First-principles data

Formula & Space group & System & Theory & Result \\
\hline
monoclinic ZrVO$_{4}$ & P2/c & - & PBEsol+DMFT at 600 K & minimum of the magnetic-ion character at the VBM and at the CBM (DMFT, 0 if gapless or if the gap is set by a wide band) 81 % \\
Ti$_{2}$InC MAX phase & - & - & r²SCAN+DMFT at 600 K with a fixed double counting & minimum of the magnetic-ion character at the VBM and at the CBM (DMFT, 0 if gapless or if the gap is set by a wide band) 0.00 % \\
trigonal Fe$_{4}$AlGe & P3m1 & double counting: fixed, bands: r2scan, kelvin: 600 & r²SCAN+DMFT at 600 K with a fixed double counting & minimum of the magnetic-ion character at the VBM and at the CBM (DMFT, 0 if gapless or if the gap is set by a wide band) 0.00 % \\
chromium germanium carbide MAX phase & - & double counting: fixed, bands: pbesol, kelvin: 600 & PBEsol+DMFT at 600 K with a fixed double counting & minimum of the magnetic-ion character at the VBM and at the CBM (DMFT, 0 if gapless or if the gap is set by a wide band) 0.00 % \\
Heusler Fe$_{2}$VGa & - & double counting: fixed, bands: pbesol, kelvin: 600 & PBEsol+DMFT at 600 K with a fixed double counting & minimum of the magnetic-ion character at the VBM and at the CBM (DMFT, 0 if gapless or if the gap is set by a wide band) 0.00 %; average long-lived magnetic moment of the Fe atoms from DMFT 0.19 μ_B \\
cubic Ta$_{3}$Co$_{3}$C & Fd$\bar{3}$m & double counting: fixed, kelvin: 600 & PBEsol+DMFT at 600 K with a fixed double counting & minimum of the magnetic-ion character at the VBM and at the CBM (DMFT, 0 if gapless or if the gap is set by a wide band) 0.00 % \\
hexagonal TiAl$_{3}$C$_{3}$ & P6$_{3}$/mmc & - & PBEsol+DMFT at 600 K with a fixed double counting & minimum of the magnetic-ion character at the VBM and at the CBM (DMFT, 0 if gapless or if the gap is set by a wide band) 0.00 % \\
manganese metagermanate ilmenite & - & double counting: following, bands: pbesol, kelvin: 600 & PBEsol+DMFT at 600 K with no U on the anions & minimum of the magnetic-ion character at the VBM and at the CBM (DMFT, 0 if gapless or if the gap is set by a wide band) 0.00 % \\